Computed values

CsAlS<sub>2</sub> (space group C2/c, monoclinic) by r²SCAN+rVV10 -> mass per unit volume 3.09 g/cc, decomposition energy (negative if stable) -75 meV/atom, crystal binding energy relative to isolated atoms 4.23 eV per atom
CsLiSO<sub>4</sub> (cesium lithium sulfate) (space group Pnma, orthorhombic) by r2SCAN -> total magnetic moment per atom 0.00 μB/atom